Computed values

Ba3CuRu2O9 in C2/m, #12 | r2SCAN+U | volume: 13.1 Å³/atom
VMnFe4Si2 in R-3m, #166 | r²SCAN | volume: 10.8 Å³/atom